Computed values

[r2SCAN] Al4 Ge2 La1 Pd1 [R-3m]: cell volume V (hexagonal axes) = 490.0 Å³, number of atoms in the cell = 24
[r2SCAN+rVV10] ilmenite-type ZnGeO3 [R-3]: unit cell volume (hexagonal axes, Z = 6) = 293.4 Å³, volume per atom = 9.780 Å³
[r2SCAN] O10 Ru9 [P-1]: cell volume (19 atoms) = 209.5 Å³
[r2SCAN+D4] In2Br5Cl [P1]: unit cell volume = 247.6 Å³, number of formula units Z = 1, volume per atom = 30.95 Å³
[r2SCAN-L] ordered V2BSn0.5Ge0.5 [P-6m2]: cell volume V = 105.4 Å³, number of atoms in the cell = 8
[r2SCAN+D3(BJ)] BaGaSi [P-6m2]: unit cell volume = 78.90 Å³, number of formula units Z = 1, volume per atom = 26.30 Å³
[PBEsol] USAs [P4/nmm]: cell volume V = 114.6 Å³, number of formula units Z = 2
[PET-MAD-S 1.6 (machine-learned potential)] Cs2NaRhF6 [Fm-3m]: cell volume V = 664.8 Å³, number of formula units Z = 4, volume per atom = 16.62 Å³
[GFN1-xTB (tight binding)] ordered Ge0.2Si0.8C [R3m]: unit cell volume (hexagonal axes, 30 atoms) = 344.4 Å³
[r2SCAN] Co2Ni5Pt3Cu6 [P1] (remark: doubtful): unit cell volume (16 atoms) = 191.9 Å³, volume per atom = 12.00 Å³
[r2SCAN] tantalum monophosphide [P-6m2]: volume of the conventional unit cell (2 atoms) = 31.56 Å³
[r2SCAN+D3(BJ)] ordered Hf0.5Zr0.5S1.5Se0.5 [Pm]: unit cell volume (6 atoms) = 139.4 Å³